Computed values

Calculations on monoclinic Ba3Zn4Sn2 (C2/m) with r²SCAN yield a volume of the unit cell (Z = 2) of 553.5 Å³.

With r2SCAN+rVV10, we obtain for zinc-blende MgSe (F-43m) a volume of the unit cell (8 atoms) of 208.4 Å³ and a volume per atom of 26.05 Å³.

With r²SCAN, we obtain for monoclinic Zn3Se2S (Cc) a volume of the unit cell of 519.1 Å³, a number of formula units Z of 4 and a volume per atom of 21.63 Å³.

With PET-MAD-S 1.6 (machine-learned potential), we obtain for tetragonal Pb2F2ClBr (P4mm) a volume of the unit cell of 129.6 Å³ and a number of atoms in the cell of 6.